Sr$_2$CaOs$_9$Pt$_3$Sb$_{36}$ (P$\bar{3}$), temperature: 300 by Boltzmann equation in r2SCAN => mean width of the phonons, as a share of their frequency, in r2SCAN at 300 K 3.0 %